Compound; Symmetry; Case; Method; Remark; Formation energy with the Fermi level at midgap [eV]
Mg₂P₂Se₆; R3̄; point defect O_{Se}, Δμ at the growth limit of lowest defect ΔHf; r²SCAN+rVV10 with HSE06 band edges; further charges may be stable; 1.01
β-yttrium tetrahydroborate; -; point defect La_{Y}, in equilibrium with the host's decomposition products; r²SCAN with HSE06 band edges; further charges may be stable; 0.68
Ca₄GeP₄; P4₂/nmc; point defect P_{Ge}, Δμ at the growth limit of lowest defect ΔHf; r²SCAN with HSE06 band edges; further charges may be stable; 0.76
sinoite (disilicon dinitride oxide); -; point defect Rh_{Si}, Δμ at the growth limit of lowest defect ΔHf; r²SCAN with HSE06 band edges; -; 6.34
MgCdTe₂; Pmn2₁; point defect Hᵢ, Δμ at the growth limit of lowest defect ΔHf; r²SCAN+rVV10 with HSE06 band edges; -; 2.05
Mg₂CdZnS₄; I4̄2m; point defect Li_{Mg}, Δμ at the growth limit of lowest defect ΔHf; r²SCAN with HSE06 band edges; -; 0.26
La₂Zn₂O₅; Pnma; point defect La_{Zn}, 4c site (0.04, 0.25, 0.95), most favorable growth conditions for this defect; r²SCAN with HSE06 band edges; -; 1.89
rhombohedral LaOF; R-3m; N on O's site, in the growth that favours it most; r²SCAN with HSE06 band edges; -; 1.06
silver metaborate (AgBO₂); Cc; point defect V_{O}, 4a site (0.26, 0.14, 0.73), in equilibrium with the host's decomposition products; r²SCAN with HSE06 band edges; further charges may be stable; 3.45
Cs₃ZnH₅; I4/mcm; point defect Liᵢ, in equilibrium with the host's decomposition products; r²SCAN with HSE06 band edges; further charges may be stable; 0.60
SrSnTeO₆; P312; point defect V_{O}, Δμ at the growth limit of lowest defect ΔHf; r²SCAN with HSE06 band edges; further charges may be stable; 1.90
niobium trisulphide (NbS₃); P2₁/c; point defect F_{S}, Wyckoff position 4e (0.13, 0.07, 0.92), at the chemical potential limit most favorable to the defect; r²SCAN+rVV10 with HSE06 band edges; further charges may be stable; 0.99
calcium metastannate (CaSnO₃); Pnma; point defect Ca_{Sn}, Δμ at the growth limit of lowest defect ΔHf; r²SCAN with HSE06 band edges; further charges may be stable; 2.85
CuMg₂AlSe₄; I4̄2m; point defect Zn_{Cu}, Δμ at the growth limit of lowest defect ΔHf; r²SCAN with HSE06 band edges; further charges may be stable; 0.41
SrMgB₂O₅; P2₁/c; point defect V_{Sr}, Δμ at the growth limit of lowest defect ΔHf; r²SCAN with HSE06 band edges; further charges may be stable; 1.14
indium monophosphide (InP); -; point defect Zr_{In}, Δμ at the growth limit of lowest defect ΔHf; r²SCAN+rVV10 with HSE06 band edges; further charges may be stable; 1.77